Task: estimate the PET-MAD-S 1.6 (machine-learned potential) result for Ti4MoRh11 [P4/mmm] (middle pair).
Answer: pair association energy (negative favors association) 0.062 eV

Q: What does BEEF-vdW give for In7Al28As12S2Sb21 [P1] (dopants on nearby sites) (remark: doubtful: it includes the strain energy of another functional's geometry)?
A: The pair association energy (negative favors association) is -0.091 eV.